Simulation summary

* TiZr₂Ag [Cmmm]: r2SCAN cell volume V (Z = 2) 160.6 Å³, volume per atom 20.08 Å³